Simulation summary

Task: estimate the r2SCAN result for Nb2Pb15Se3 (P-6m2).
Answer: net spin moment 0.00 μB per atom

Task: estimate the r2SCAN result for RbTlWO4 (C2/m).
Answer: net spin moment 0.00 μB per atom

Task: estimate the r2SCAN result for MgBeIn2Te5 (No. 1).
Answer: net spin moment 0.00 μB per atom

Task: estimate the r2SCAN result for FeRhTe (No. 216).
Answer: net spin moment 0.00 μB per atom

Q: What does r2SCAN+rVV10 give for La3InI3 (No. 221)?
A: The net spin moment is 0.00 μB per atom.

Q: What does r2SCAN+rVV10 give for Ag3Au2InSe4 (No. 4)?
A: The net spin moment is 0.00 μB per atom.

Q: What does r2SCAN give for ThNiIn (P-62m)?
A: The net spin moment is 0.00 μB per atom.

Task: estimate the r2SCAN result for K2Li2HfTe4 (No. 12).
Answer: net spin moment 0.00 μB per atom